As1 O1 Sm1 Zn1 (P4/nmm) was studied in DFT (r2SCAN), where its hole mass (in the ab plane) equals 0.30 m_e and its hole mass (along c) equals 1.9 m_e.
S2 Sb2 Se1 (C2/m) was studied in r²SCAN+rVV10, where its hole mass (at 3° from [101]) equals 0.41 m_e, its hole mass (along b) equals 0.53 m_e and its hole mass (at 21° from [10−1]) equals 4.0 m_e.
Na2MgHf2S6 (C2/m) was studied in DFT (r2SCAN), where its hole mass (along b) equals 0.54 m_e, its hole mass (along a) equals 0.55 m_e and its hole mass (normal to the ab plane) equals 14 m_e.
C10H10Cl4N4Zn (C2/c) was studied in r²SCAN+rVV10, where its hole mass (at 4° from a) equals 16 m_e and its hole mass (along b) equals 18 m_e.
Within r²SCAN+rVV10, CsHo3Te5 (Pnma) is found to have a hole mass (along b) of 0.30 m_e, a hole mass (along a) of 0.61 m_e and a hole mass (along c) of 1.5 m_e.
Within DFT (r2SCAN), Hf1 Ir1 Li4 O6 (C2) is found to have a hole mass (at 4° from [10−1]) of 2.9 m_e, a hole mass (at 4° from [101]) of 4.5 m_e and a hole mass (along b) of 9.4 m_e.
Zn3SnF8 (Cm) was studied in DFT (r2SCAN), where its hole mass (along c) equals 1.8 m_e, its hole mass (along b) equals 2.0 m_e and its hole mass (normal to the bc plane) equals 41 m_e.
Within DFT (r2SCAN), CrOSe (C2/m) is found to have a hole mass (along b) of 0.40 m_e, a hole mass (at 9° from the normal to the bc plane) of 0.79 m_e and a hole mass (at 9° from c) of 14 m_e.
Rb2 S6 U1 Y2 (C2/m) was studied in r²SCAN+rVV10, where its hole mass (along b) equals 39 m_e.
Na2PbTcF8 (P2/m) was studied in DFT (r2SCAN), where its hole mass (at 3° from a) equals 3.5 m_e, its hole mass (along b) equals 5.2 m_e and its hole mass (at 3° from the normal to the ab plane) equals 43 m_e.
Ba2LaWO6 (C2/m) was studied in r²SCAN+U, where its hole mass (at 14° from c) equals 3.5 m_e, its hole mass (along b) equals 3.6 m_e and its hole mass (at 14° from the normal to the bc plane) equals 17 m_e.
Cl1 Cr1 La1 O4 (C2/m) was studied in DFT (r2SCAN), where its hole mass (along c) equals 0.64 m_e.
Within r²SCAN+rVV10, Cl3 I1 Np1 (P21/m) is found to have a hole mass (along b) of 1.4 m_e, a hole mass (along a) of 5.3 m_e and a hole mass (normal to the ab plane) of 34 m_e.
Cl5 Ge1 Rb1 (Imm2) was studied in r²SCAN+rVV10, where its hole mass (along a) equals 1.6 m_e, its hole mass (along b) equals 3.3 m_e and its hole mass (along c) equals 8.2 m_e.
HgSnCl4 (C2/c) was studied in r²SCAN+rVV10, where its hole mass (at 19° from a) equals 2.4 m_e, its hole mass (along b) equals 5.9 m_e and its hole mass (at 19° from the normal to the ab plane) equals 7.3 m_e.
CsInThCl6 (P-31c) was studied in r²SCAN+rVV10, where its hole mass (in the ab plane) equals 12 m_e.
Within r²SCAN+rVV10, C10H14Cd2Cl4CuN4O8 (P-1) is found to have a hole mass (at 3° from a) of 27 m_e.
C23H19N3S2 (C2) was studied in r²SCAN+rVV10, where its hole mass (along c) equals 10 m_e and its hole mass (normal to the bc plane) equals 21 m_e.
Within r²SCAN+U, Ni3OF5 (Amm2) is found to have a hole mass (along c) of 0.81 m_e, a hole mass (along a) of 9.7 m_e and a hole mass (along b) of 12 m_e.
Within r²SCAN+rVV10, C12H11NO2S (P-1) is found to have a hole mass (at 22° from [101]) of 2.4 m_e, a hole mass (at 12° from b) of 12 m_e and a hole mass (at 13° from [10−1]) of 26 m_e.
Ac1 Be1 N3 Zr1 (P21/m) was studied in DFT (r2SCAN), where its hole mass (at 5° from the normal to the bc plane) equals 0.48 m_e, its hole mass (at 5° from c) equals 2.5 m_e and its hole mass (along b) equals 3.9 m_e.
C6H18SSi2 (C2/c) was studied in r²SCAN+rVV10, where its hole mass (along c) equals 3.0 m_e and its hole mass (along b) equals 31 m_e.
Within r²SCAN+U, Mg2 Ni1 O6 W1 (P21/c) is found to have a hole mass (along b) of 3.0 m_e, a hole mass (at 3° from a) of 3.3 m_e and a hole mass (at 3° from the normal to the ab plane) of 9.3 m_e.
Within r²SCAN+U, Mn4O(PO4)2 (P21/c) is found to have a hole mass (along a) of 2.4 m_e and a hole mass (along b) of 7.9 m_e.